{"formula": "SrGe5(P2Se6)3", "sg": "Pc", "xc": "r2SCAN+rVV10", "unit cell volume [Å³]": 1531, "number of atoms in the cell": 60}
{"formula": "Al2GaAs3", "sg": "Imm2", "xc": "PBEsol", "unit cell volume (12 atoms) [Å³]": 273.5}
{"formula": "CsNaAg4Te3", "sg": "P4/mmm", "xc": "PBE", "unit cell volume (9 atoms) [Å³]": 261.1, "volume per atom [Å³]": 29.01}
{"formula": "LuPt2Al3", "sg": "P6/mmm", "xc": "HSE06", "unit cell volume (6 atoms) [Å³]": 102.6}
{"formula": "Sr2GaTaO6", "sg": "P4/mcc", "xc": "PBEsol", "unit cell volume [Å³]": 246.0, "number of atoms in the cell": 20}
{"formula": "CuHg2GaTe3S", "sg": "Cm", "xc": "PBEsol", "unit cell volume (Z = 2) [Å³]": 447.9, "volume per atom [Å³]": 27.99}
{"formula": "Sc6Hf4C8Bi", "sg": "P2/m", "xc": "r2SCAN", "unit cell volume (19 atoms) [Å³]": 294.3}
{"formula": "ordered Zr0.5Ti0.5O2", "sg": "P-1", "xc": "r2SCAN+U", "unit cell volume (12 atoms) [Å³]": 155.0, "volume per atom [Å³]": 12.92}